Simulation summary

Compound	Space group	Functional	Unit cell volume (Z = 4) [Å³]	Volume per atom [Å³]
barium hexafluorohafnate	Cmme, no. 67	DFT (r2SCAN)	475.5	14.86